Computed values

formula; symmetry; case; theory; remark; result
Na2AgMnF8; Cmmm; -; r2SCAN+U; -; "electron effective mass along [001] 5.6 mₑ; effective electron mass in the a direction 27 mₑ; b-axis electron effective mass 30 mₑ"
Mg3Ir4Ge4; Immm; -; r²SCAN; -; (ρλ)_max (worst transport axis) 24.1 ×10⁻¹⁶ Ω m²
PbTi3O7; P21/m; interstitial H; r2SCAN with HSE06 band edges; further charges may be stable; "(+/−) level relative to the valence band maximum 2.97 eV; (+/−) level's depth below the conduction band minimum 0.34 eV"
beta-platinum(IV) oxide; Pnnm; lithium interstitial (Li_i), Δμ from equilibrium with the host's decomposition products; r2SCAN with HSE06 band edges; further charges may be stable; ΔHf (EF = E_VBM + Eg/2) 1.29 eV
MnRuNiAl; F-43m; +2.25% uniaxial strain along [001]; PBEsol; -; volume 12.5 Å³/atom
Ni2AuZn; -; (100)-cut slab, thickness t ≈ 8 Å (ordered-cell indices), Cu substitution at the outermost Au sites; PBEsol; -; "avg. NN distance rNN 2.493 Å; thickness t measured between outermost atomic centres 6.321 Å; minimum distance d_min from a substitution site to any atom in the rest of the slab 2.468 Å"
Cu2CrTe4; I-42m; -; r2SCAN+rVV10; -; "average frequency weighted by the Cu partial VDOS 150 cm-1; average frequency weighted by the Cr partial VDOS 232 cm-1; average frequency weighted by the Te partial VDOS 96 cm-1"
K2H2Co3V2O10; C2/m; -; PBEsol+DMFT; -; "largest long-lived d-shell local moment in the paramagnetic state 2.823 μ_B; largest instantaneous d-electron local moment 2.857 μ_B"